Computed values

Ti3Mo4 in R-3m | PBEsol | bulk elastic modulus 190 GPa
Cd3HgSe4 in R3m | Stillinger-Weber (force field) | bulk elastic modulus 53 GPa
WTi3N4 in P3m1 | PBEsol | bulk elastic modulus 230 GPa
La3GaC in C2/m | r²SCAN | bulk elastic modulus 36 GPa
Zr2SnC MAX phase in P63/mmc | PBE | bulk elastic modulus 129 GPa
Ta3N4 in I-4m2 | r2SCAN+rVV10 | bulk elastic modulus 323 GPa
Fe3Ir2Pt in P4/mmm | r²SCAN | bulk elastic modulus 237 GPa
UBi in Pm-3m | PBEsol | bulk elastic modulus 84 GPa
SrWF6 in P-1 | r2SCAN+U | bulk elastic modulus 31 GPa
La2SeF4 in R-3m | r²SCAN | bulk elastic modulus 99 GPa
Y2ZnIn3 in Pmm2 | r²SCAN | bulk elastic modulus 68 GPa
Sr2TbCu2GaO7 in Ima2 | r²SCAN | bulk elastic modulus 127 GPa
TaMoN in P4/nmm | r2SCAN+rVV10 | bulk elastic modulus 330 GPa
C14H7O3N2Cl2F in P-1 | r2SCAN+D4 | bulk elastic modulus 11 GPa
ScTiFe4 in F-43m | r²SCAN | bulk elastic modulus 133 GPa
Hf2Ti in P63/mmc | r²SCAN | bulk elastic modulus 100 GPa
ordered chalcopyrite ZnSnP2 | rVV10 | bulk elastic modulus 64 GPa; vs observed: bulk modulus 69.4 GPa (chalcopyrite, 298 K)
VGe2 in Pnma | MACE-MPA-0 (machine-learned potential) | bulk elastic modulus 139 GPa
Pd8Pt2Bi in C2/m | r²SCAN | bulk elastic modulus 182 GPa
Nd5Sb3 in P63/mcm | r2SCAN+rVV10 | bulk elastic modulus 66 GPa
AlSbO4 in Pnc2 | r²SCAN | bulk elastic modulus 222 GPa
half-Heusler MgPtSn | r²SCAN | bulk elastic modulus 103 GPa
Sr(PF6)2 in P-4m2 | r2SCAN+rVV10 | bulk elastic modulus 18 GPa
Sr2FeVO6 in P4/mmm | r2SCAN+U | bulk elastic modulus 166 GPa
rock-salt NaCl in Fm-3m | r2SCANh | bulk elastic modulus 27 GPa; vs observed: bulk modulus 24.3 GPa
La2YMg in I4/mmm | r²SCAN | bulk elastic modulus 31 GPa
MgTl2SiTe2Se2 in C2 | r²SCAN | bulk elastic modulus 21 GPa
Na3MgAs in P4/nmm | r²SCAN | bulk elastic modulus 15 GPa
HfTa2NbC3 in R3m | SevenNet-l3i5 (machine-learned potential) | bulk elastic modulus 239 GPa
CrRu4Ga3 in I4/mmm | r²SCAN | bulk elastic modulus 221 GPa
YAg2SbSe4 in P2/m | r²SCAN | bulk elastic modulus 62 GPa
Pd9AuBi2 in P4/mmm | r²SCAN | bulk elastic modulus 152 GPa